r2SCAN+D3(BJ) gives rhombohedral Bi2Se2Te (space group R3m, #160) a conventional cell volume (hexagonal axes) of 462.7 Å³ and a number of atoms in the cell of 15.
SG4 gives rhombohedral C3N2NbZr4 (space group R-3m, #166) a unit cell volume (hexagonal axes, Z = 3) of 359.3 Å³ and a volume per atom of 11.98 Å³.
GAM gives orthorhombic AsGa2P (space group Pmc21, #26) a unit cell volume (8 atoms) of 182.0 Å³.
DFT-PBEsol gives rhombohedral InMg3Pd3 (space group R-3m, #166) a unit cell volume (hexagonal axes) of 376.2 Å³ and a number of formula units Z of 3.
DFT-r2SCAN predicts that Cu2HgSc2S5 (space group Cm) has a unit cell volume (Z = 2) of 437.2 Å³.
vdW-DF-cx gives ω-columbium (space group P6/mmm, #191) a cell volume V of 53.93 Å³ and a number of atoms in the cell of 3.
DFT-HSE06 predicts that hexagonal Bi2Mn6Ni (space group P-62m, #189) (remark: not the ground state; doubtful: it relaxed to a cell whose proportions differ from the given one's by over 8%) has a conventional cell volume (Z = 1) of 187.6 Å³.
HISS gives helvine (Be3Mn4O12SSi3) (remark: not the ground state) a unit cell volume (Z = 2) of 566.2 Å³.